Calculations on NbNi2Se3 [P21/m, no. 11] with r2SCAN+rVV10 yield an average volume per atom of 19.2 Å3/atom.
Calculations on CaAl2S4 (calcium thioaluminate) [Imma, no. 74] with DFT (r2SCAN) yield a theoretical density of 2.59 g/cm3, an energy relative to competing phases of 191 meV/atom and a crystal binding energy relative to isolated atoms of 4.46 eV per atom.